First-principles data

DFT-r2SCAN run on tetragonal Pt2Cu5Ag (space group I4/mmm) finished: cell volume = 211.5 Å³, number of atoms in the cell = 16
optB88-vdW run on tetragonal Ti3MoNi2 (space group P4/mmm) finished: cell volume = 85.63 Å³, number of atoms in the cell = 6, volume per atom = 14.27 Å³
r²SCAN+D3(BJ) run on C14H6Mn2O6 (space group P-1) finished: cell volume = 325.9 Å³, number of atoms in the cell = 28
DFT-PBEsol run on GaN (gallium nitride) finished: cell volume = 46.19 Å³, number of atoms in the cell = 4
DFT-PBE run on trigonal Be5ZnO6 (space group P31m) finished: cell volume = 93.25 Å³, number of atoms in the cell = 12
DFT-HSE06 run on tetragonal Ni3Pb (space group I4/mmm) finished: cell volume = 105.8 Å³, number of formula units Z = 2
DFT-r2SCAN run on tetragonal Li4Au2InAl (space group P-4m2) finished: cell volume = 126.8 Å³, number of atoms in the cell = 8, volume per atom = 15.85 Å³
HSEsol run on tetragonal Pb26CrSe27 (space group I4/mmm) finished: cell volume (108 atoms) = 2973 Å³
WC run on orthorhombic zinc silicon nitride finished: cell volume = 165.2 Å³, number of formula units Z = 4
DFT-r2SCAN run on orthorhombic LuNiO3 (lutetium nickelate) (space group Cmc21) finished: cell volume (Z = 12) = 688.8 Å³
r²SCAN+U run on orthorhombic Cu3TiO4 (space group Pnnm) finished: cell volume = 187.5 Å³, number of formula units Z = 2, volume per atom = 11.72 Å³
DFT-r2SCAN run on hexagonal Er5Si3C (space group P63/mcm) finished: cell volume = 381.8 Å³, number of atoms in the cell = 18
DFT-r2SCAN run on tetragonal LaCuOS (lanthanum copper oxysulfide) (space group P4/nmm) finished: cell volume (Z = 2) = 134.8 Å³
SCAN+rVV10 run on tetragonal Hg2GeSiP4 (space group I-4) finished: cell volume = 341.2 Å³, number of formula units Z = 2, volume per atom = 21.32 Å³
PET-OMat-S (machine-learned potential) run on orthorhombic TiPtSiGe (space group Pmn21) finished: cell volume (Z = 2) = 129.8 Å³
DFT-r2SCAN run on trigonal Ti3Ta3Al2C4 (space group P-3m1) finished: cell volume (12 atoms) = 155.4 Å³
r²SCANh run on α-sodium thioantimonate finished: cell volume = 372.6 Å³, number of atoms in the cell = 16, volume per atom = 23.29 Å³
HISS run on orthorhombic La3As2O (space group Immm) finished: cell volume = 301.9 Å³, number of atoms in the cell = 12
DFT-PBEsol run on SrCaMgS3 (space group C2/c) finished: cell volume (24 atoms) = 532.4 Å³
DFT-r2SCAN run on LaIr4Pb (space group F-43m) finished: cell volume = 449.0 Å³, number of atoms in the cell = 24
DFT-PBEsol run on hexagonal Ti2RuC (space group P63/mmc) finished: cell volume (Z = 2) = 98.42 Å³
HSE06+D3(BJ) run on triclinic MoOBr2Cl2 (space group P1) finished: cell volume (Z = 1) = 145.4 Å³
r²SCAN0 run on cubic RbTaF6 (rubidium hexafluorotantalate) (space group Fm-3m) finished: cell volume (Z = 4) = 830.4 Å³, volume per atom = 25.95 Å³
DFT-PBEsol run on orthorhombic SnSi4Ge5 (space group Imm2) finished: cell volume = 449.7 Å³, number of atoms in the cell = 20
DFT-PBE run on rhombohedral Ni4AgCuSn2 (space group R-3m) finished: cell volume (hexagonal axes, Z = 3) = 340.0 Å³
DFT-PBEsol run on monoclinic Pb3Se2Te (space group P21/m) finished: cell volume (12 atoms) = 359.7 Å³
DFT-PBEsol run on orthorhombic PtAgCuAl (space group Pmmm) finished: cell volume = 56.66 Å³, number of atoms in the cell = 4
DFT-r2SCAN run on MoP8 (space group C2/m) finished: cell volume = 325.6 Å³, number of formula units Z = 2, volume per atom = 18.09 Å³
DFT-r2SCAN run on Al4P2AsSb (space group R3m) finished: cell volume (hexagonal axes) = 556.1 Å³, number of formula units Z = 3
r²SCAN+rVV10 run on tetragonal CuThNSe (space group P4/nmm) finished: cell volume (8 atoms) = 142.5 Å³
r²SCAN+rVV10 run on CSe2 (space group Cmce) finished: cell volume (Z = 4) = 339.1 Å³, volume per atom = 28.26 Å³
PBE+U run on monoclinic SrCr2O5 (space group C2/m) finished: cell volume (48 atoms) = 583.2 Å³, volume per atom = 12.15 Å³